Simulation summary

r2SCAN gives tetragonal CaTiAs in P4/nmm a unit cell volume of 126.6 Å³ and a number of formula units Z of 2.

AM05 predicts that orthorhombic ScMnGe in Pnma (remark: not the ground state) has a volume of the unit cell (Z = 4) of 190.2 Å³.

MACE-MPA-0 (machine-learned potential) gives hexagonal Y2TiAu6 in P6/mmm a volume of the unit cell of 186.6 Å³ and a number of atoms in the cell of 9.

PET-OMAD-S (machine-learned potential) predicts that tetragonal Sr2ZnGa3Al4 in P-4m2 has a unit cell volume of 205.1 Å³ and a number of formula units Z of 1.

LDA predicts that Sc4Cu3Ag in Im-3m has a unit cell volume of 266.1 Å³ and a number of atoms in the cell of 16.

SG4 predicts that tetragonal Ni4Al in I4/m has a cell volume V of 108.4 Å³ and a number of formula units Z of 2.

r2SCAN predicts that L12 TiIr3 in Pm-3m has a unit cell volume of 57.12 Å³ and a number of formula units Z of 1.

PET-OMat-S (machine-learned potential) predicts that hexagonal CaLaGdCu6 in P6/mmm has a unit cell volume of 356.6 Å³ and a number of atoms in the cell of 18.

PET-OMat-S (machine-learned potential) predicts that ilmenite-type ZnSnO3 in R-3 has a cell volume (hexagonal axes, Z = 6) of 357.7 Å³.

PBEsol predicts that trigonal Sc2C in P-3m1 has a cell volume of 52.65 Å³, a number of formula units Z of 1 and a volume per atom of 17.55 Å³.

PET-OMat-S (machine-learned potential) gives double perovskite Ca2MnWO6 a volume of the unit cell (Z = 2) of 251.2 Å³ and a volume per atom of 12.56 Å³.

PBEsol gives tetragonal CoInSn4 in P4/mmm a unit cell volume of 144.8 Å³, a number of atoms in the cell of 6 and a volume per atom of 24.14 Å³.

Stillinger-Weber (force field) gives trigonal Zn2SSe in P3m1 a conventional cell volume of 255.5 Å³ and a number of atoms in the cell of 12.

PET-OMat-S (machine-learned potential) predicts that tetragonal KNaCdTe2 in I-4m2 has a unit cell volume of 350.3 Å³ and a number of formula units Z of 2.

SevenNet-0 (machine-learned potential) gives Ge a unit-cell volume of 190.2 Å³, a number of atoms in the cell of 8 and a volume per atom of 23.77 Å³.

r2SCAN gives Pt4GaGe in P4/mmm a cell volume V (6 atoms) of 98.28 Å³.